Calculated properties

* intermetallic Ce3TiBi5 (P6_3/mcm, No. 193): a learned potential, quasi-harmonic to first order, on a structure that the potential relaxed and DFT didn't mean linear thermal expansion at 300 K by a learned potential 13.4 10⁻⁶/K, mean linear thermal expansion from 300 to 1000 K by a learned potential 13.6 10⁻⁶/K, mean Grüneisen parameter at 300 K by a learned potential 1.81, thermal pressure coefficient at 300 K by a learned potential 2.60 MPa/K, thermal expansion along a at 300 K by a learned potential 11.3 10⁻⁶/K, thermal expansion along b at 300 K by a learned potential 11.3 10⁻⁶/K
* gadolinium cobalt boride (GdCo4B4) (P4_2/n, No. 86): a learned potential, quasi-harmonic to first order, on a structure that the potential relaxed and DFT didn't mean linear thermal expansion at 300 K by a learned potential 7.1 10⁻⁶/K, mean linear thermal expansion from 300 to 1000 K by a learned potential 8.5 10⁻⁶/K, mean Grüneisen parameter at 300 K by a learned potential 1.43, thermal pressure coefficient at 300 K by a learned potential 4.40 MPa/K, thermal expansion along a at 300 K by a learned potential 7.7 10⁻⁶/K, thermal expansion along b at 300 K by a learned potential 7.7 10⁻⁶/K
* double perovskite MoCoBa2O6: a learned potential, quasi-harmonic to first order, on a structure that the potential relaxed and DFT didn't mean linear thermal expansion at 300 K by a learned potential 10.1 10⁻⁶/K, mean linear thermal expansion from 300 to 1000 K by a learned potential 11.2 10⁻⁶/K, mean Grüneisen parameter at 300 K by a learned potential 1.68, thermal pressure coefficient at 300 K by a learned potential 4.33 MPa/K, thermal expansion along a at 300 K by a learned potential 10.1 10⁻⁶/K, thermal expansion along b at 300 K by a learned potential 10.1 10⁻⁶/K
* KHgP (P63/mmc): a learned potential, quasi-harmonic to first order, on a structure that the potential relaxed and DFT didn't mean linear thermal expansion at 300 K by a learned potential 22.2 10⁻⁶/K, mean Grüneisen parameter at 300 K by a learned potential 1.35, thermal pressure coefficient at 300 K by a learned potential 1.98 MPa/K, thermal expansion along a at 300 K by a learned potential 7.4 10⁻⁶/K, thermal expansion along b at 300 K by a learned potential 7.4 10⁻⁶/K, thermal expansion along c at 300 K by a learned potential 51.9 10⁻⁶/K
* lanthanum technetium silicide (LaTcSi3) (I4mm, No. 107): PET-MAD, quasi-harmonic to first order, on a structure that the potential relaxed and DFT didn't mean linear thermal expansion at 300 K by a learned potential 4.3 10⁻⁶/K, mean linear thermal expansion from 300 to 1000 K by a learned potential 4.6 10⁻⁶/K, mean Grüneisen parameter at 300 K by a learned potential 0.58, thermal pressure coefficient at 300 K by a learned potential 1.17 MPa/K, thermal expansion along a at 300 K by a learned potential 13.1 10⁻⁶/K, thermal expansion along b at 300 K by a learned potential 13.1 10⁻⁶/K
* intermetallic Y4Pd3 (I-43d, No. 220): a learned potential, quasi-harmonic to first order, on a structure that the potential relaxed and DFT didn't mean linear thermal expansion at 300 K by a learned potential 11.2 10⁻⁶/K, mean linear thermal expansion from 300 to 1000 K by a learned potential 11.4 10⁻⁶/K, mean Grüneisen parameter at 300 K by a learned potential 1.49, thermal pressure coefficient at 300 K by a learned potential 2.55 MPa/K, thermal expansion along a at 300 K by a learned potential 11.2 10⁻⁶/K, thermal expansion along b at 300 K by a learned potential 11.2 10⁻⁶/K
* VCu4SCl6 (F-43m, No. 216): PET-OMat, quasi-harmonic to first order, on a structure that the potential relaxed and DFT didn't mean linear thermal expansion at 300 K by a learned potential 9.8 10⁻⁶/K, mean linear thermal expansion from 300 to 1000 K by a learned potential 10.8 10⁻⁶/K, mean Grüneisen parameter at 300 K by a learned potential 0.77, thermal pressure coefficient at 300 K by a learned potential 1.30 MPa/K, thermal expansion along a at 300 K by a learned potential 9.8 10⁻⁶/K, thermal expansion along b at 300 K by a learned potential 9.8 10⁻⁶/K
* Cd3CaGe4P8 (P-4, No. 81): a learned potential, quasi-harmonic to first order, on a structure that the potential relaxed and DFT didn't mean linear thermal expansion at 300 K by a learned potential 2.5 10⁻⁶/K, mean linear thermal expansion from 300 to 1000 K by a learned potential 3.3 10⁻⁶/K, mean Grüneisen parameter at 300 K by a learned potential 0.33, thermal pressure coefficient at 300 K by a learned potential 0.54 MPa/K, thermal expansion along a at 300 K by a learned potential 9.3 10⁻⁶/K, thermal expansion along b at 300 K by a learned potential 9.3 10⁻⁶/K
* La4AlSe3 (Pm-3m): a learned potential, quasi-harmonic to first order, on a structure that the potential relaxed and DFT didn't mean linear thermal expansion at 300 K by a learned potential 9.6 10⁻⁶/K, mean linear thermal expansion from 300 to 1000 K by a learned potential 9.9 10⁻⁶/K, mean Grüneisen parameter at 300 K by a learned potential 1.44, thermal pressure coefficient at 300 K by a learned potential 2.01 MPa/K, thermal expansion along a at 300 K by a learned potential 9.6 10⁻⁶/K, thermal expansion along b at 300 K by a learned potential 9.6 10⁻⁶/K
* DyMg5CuAg3 (R3m): a learned potential, quasi-harmonic to first order, on a structure that the potential relaxed and DFT didn't mean linear thermal expansion at 300 K by a learned potential 20.6 10⁻⁶/K, mean Grüneisen parameter at 300 K by a learned potential 1.76, thermal pressure coefficient at 300 K by a learned potential 3.57 MPa/K, thermal expansion along a at 300 K by a learned potential 15.7 10⁻⁶/K, thermal expansion along b at 300 K by a learned potential 15.7 10⁻⁶/K, thermal expansion along c at 300 K by a learned potential 30.4 10⁻⁶/K
* yttrium niobium germanide (Y2Nb3Ge4) (P2_1/c, No. 14): a learned potential, quasi-harmonic to first order, on a structure that the potential relaxed and DFT didn't mean linear thermal expansion at 300 K by a learned potential 7.7 10⁻⁶/K, mean linear thermal expansion from 300 to 1000 K by a learned potential 8.1 10⁻⁶/K, mean Grüneisen parameter at 300 K by a learned potential 1.54, thermal pressure coefficient at 300 K by a learned potential 3.19 MPa/K
* vanadium oxide (VO) (Pmmn, No. 59): a learned potential, quasi-harmonic to first order, on a structure that the potential relaxed and DFT didn't mean linear thermal expansion at 300 K by a learned potential 3.4 10⁻⁶/K, mean linear thermal expansion from 300 to 1000 K by a learned potential 4.7 10⁻⁶/K, mean Grüneisen parameter at 300 K by a learned potential 0.53, thermal pressure coefficient at 300 K by a learned potential 1.76 MPa/K, thermal expansion along a at 300 K by a learned potential 3.4 10⁻⁶/K, thermal expansion along b at 300 K by a learned potential 3.4 10⁻⁶/K
* scandium molybdenum tin silicide (Sc3Mo2Sn3Si) (P6_3/mcm, No. 193): a learned potential, quasi-harmonic to first order, on a structure that the potential relaxed and DFT didn't mean linear thermal expansion at 300 K by a learned potential 10.0 10⁻⁶/K, mean linear thermal expansion from 300 to 1000 K by a learned potential 10.5 10⁻⁶/K, mean Grüneisen parameter at 300 K by a learned potential 1.77, thermal pressure coefficient at 300 K by a learned potential 3.60 MPa/K, thermal expansion along a at 300 K by a learned potential 10.0 10⁻⁶/K, thermal expansion along b at 300 K by a learned potential 10.0 10⁻⁶/K
* copper chromium oxide (CuCrO2) (R-3m, No. 166): PET-OMat, quasi-harmonic to first order (on a structure that the potential relaxed and DFT didn't) mean linear thermal expansion at 300 K by a learned potential 5.8 10⁻⁶/K, mean linear thermal expansion from 300 to 1000 K by a learned potential 7.7 10⁻⁶/K, mean Grüneisen parameter at 300 K by a learned potential 0.88, thermal expansion along a at 300 K by a learned potential 10.2 10⁻⁶/K, thermal expansion along b at 300 K by a learned potential 10.2 10⁻⁶/K, thermal expansion along c at 300 K by a learned potential -2.9 10⁻⁶/K
* nickel hydride (NiH) (Fm-3m, No. 225): PET-OMat, quasi-harmonic to first order (on a structure that the potential relaxed and DFT didn't) mean linear thermal expansion at 300 K by a learned potential 18.4 10⁻⁶/K, mean Grüneisen parameter at 300 K by a learned potential 2.09, thermal expansion along a at 300 K by a learned potential 18.4 10⁻⁶/K, thermal expansion along b at 300 K by a learned potential 18.4 10⁻⁶/K, thermal expansion along c at 300 K by a learned potential 18.4 10⁻⁶/K
* lithium scandium nickel hydride (LiScNi2H6) (Fm-3m, No. 225): PET-OMat, quasi-harmonic to first order (on a structure that the potential relaxed and DFT didn't) mean linear thermal expansion at 300 K by a learned potential 9.2 10⁻⁶/K, mean linear thermal expansion from 300 to 1000 K by a learned potential 12.1 10⁻⁶/K, mean Grüneisen parameter at 300 K by a learned potential 0.88, thermal expansion along a at 300 K by a learned potential 9.2 10⁻⁶/K, thermal expansion along b at 300 K by a learned potential 9.2 10⁻⁶/K, thermal expansion along c at 300 K by a learned potential 9.2 10⁻⁶/K